{"compound": "triclinic C28H22N2Nd2O18", "space_group": "#2", "method": "r2SCAN+rVV10 shifted to the HSE06 gap", "remark": "4f levels left out", "onset of direct absorption at 1 per μm [eV]": 4.13, "computed onset above band gap [eV]": 0.05, "onset of direct absorption at 10 per μm [eV]": 4.13, "direct absorption at 589 nm [per μm]": 0.00, "efficiency of an ideal solar cell 0.5 μm thick by direct absorption [%]": 0.0}
{"compound": "tetragonal NScZnZr2", "space_group": "#123", "method": "r2SCAN meta-GGA", "formation energy [eV per atom]": -0.98}
{"compound": "tetragonal C4Ta4Y", "space_group": "#87", "method": "r2SCAN meta-GGA", "formation energy [eV per atom]": -0.68}
{"compound": "hexagonal Ca4Si7Zn", "space_group": "#187", "method": "r2SCAN, harmonic", "lowest optical phonon at Γ (negative if imaginary) by r2SCAN [cm⁻¹]": 62, "highest phonon at Γ without the LO shift by r2SCAN [cm⁻¹]": 454, "lowest phonon among the waves that double the cell (negative if imaginary) by r2SCAN [cm⁻¹]": 48, "most imaginary phonon (negative, or 0 if there is none) by r2SCAN [cm⁻¹]": 0, "top of the phonon spectrum by r2SCAN [cm⁻¹]": 454, "mean phonon frequency by r2SCAN [cm⁻¹]": 217}
{"compound": "Ca2GaSnN3", "space_group": "C2/m", "method": "r2SCAN meta-GGA", "formation energy [eV per atom]": -0.69}
{"compound": "Y3Si5/Si(100) Schottky contact, with interfacial Au", "method": "r2SCAN with HSE06 band edges", "remark": "this method failed its lab check", "electron barrier [eV]": 0.29, "hole barrier [eV]": 0.83}
{"compound": "SrPdH6", "space_group": "R-3m", "method": "r2SCAN meta-GGA", "hole mass (harmonic mean over directions) [m_e]": 0.442}
{"compound": "triclinic CdLi2SiTe4", "space_group": "#1", "method": "DFT (PBEsol)", "density [g/cm³]": 4.705, "mean distance to the nearest neighbour [Å]": 2.603, "lattice constant a [Å]": 6.802, "lattice constant b [Å]": 6.910, "lattice constant c [Å]": 10.02, "mean distance from the Cd site to its 3 nearest neighbours [Å]": 2.806}
{"compound": "orthorhombic FeLaRu", "space_group": "#74", "method": "r2SCAN meta-GGA", "states at the Fermi level per eV per atom of its element (La 5d)": 0.45, "states at the Fermi level per eV per atom of its element (La 4f)": 0.057, "states at the Fermi level per eV per atom of its element (Fe 3d)": 0.50, "states at the Fermi level per eV per atom of its element (Ru 4d)": 0.62}
{"compound": "monoclinic Cr2GeZn", "space_group": "#12", "method": "r2SCAN meta-GGA", "volume [Å³ per atom]": 15.2}
{"compound": "Sn4Bi", "space_group": "R-3m", "method": "r2SCAN+rVV10", "resistivity times mean free path along worst axis [×10⁻¹⁶ Ω m²]": 9.27}
{"compound": "tetragonal Ge3MoNb4", "space_group": "#140", "method": "r2SCAN meta-GGA", "magnetic moment [μB per atom]": 0.00}